Simulation summary

r2SCAN, quasi-harmonic to first order run on orthorhombic platinum monogermanide finished: direction-averaged linear expansion coefficient αL(300 K) computed with the r2SCAN functional = 11.8 10⁻⁶/K, r2SCAN average linear TEC in the range 300–1000 K = 12.2 10⁻⁶/K, r2SCAN-calculated mean Grüneisen constant at 300 K = 2.29, constant-volume thermal pressure coefficient at 300 K from the r2SCAN functional = 5.54 MPa/K
r2SCAN, quasi-harmonic to first order run on C15 yttrium dialuminide finished: direction-averaged linear expansion coefficient αL(300 K) computed with the r2SCAN functional = 10.66 10⁻⁶/K, r2SCAN average linear TEC in the range 300–1000 K = 11.4 10⁻⁶/K, r2SCAN-calculated mean Grüneisen constant at 300 K = 1.41, constant-volume thermal pressure coefficient at 300 K from the r2SCAN functional = 2.67 MPa/K
r2SCAN, quasi-harmonic to first order run on orthorhombic Nd2Zn6SnGe2 (space group Amm2) finished: direction-averaged linear expansion coefficient αL(300 K) computed with the r2SCAN functional = 18.7 10⁻⁶/K, r2SCAN-calculated mean Grüneisen constant at 300 K = 2.15, constant-volume thermal pressure coefficient at 300 K from the r2SCAN functional = 4.41 MPa/K
r2SCAN, quasi-harmonic to first order run on trigonal CaRu2O6 (space group P-31m) finished: direction-averaged linear expansion coefficient αL(300 K) computed with the r2SCAN functional = 6.5 10⁻⁶/K, r2SCAN average linear TEC in the range 300–1000 K = 7.8 10⁻⁶/K, r2SCAN-calculated mean Grüneisen constant at 300 K = 0.76, constant-volume thermal pressure coefficient at 300 K from the r2SCAN functional = 1.86 MPa/K